* AlTe [Fm$\bar{3}$m]: DFT (r2SCAN) volume of the conventional unit cell (8 atoms) 199.3 Å³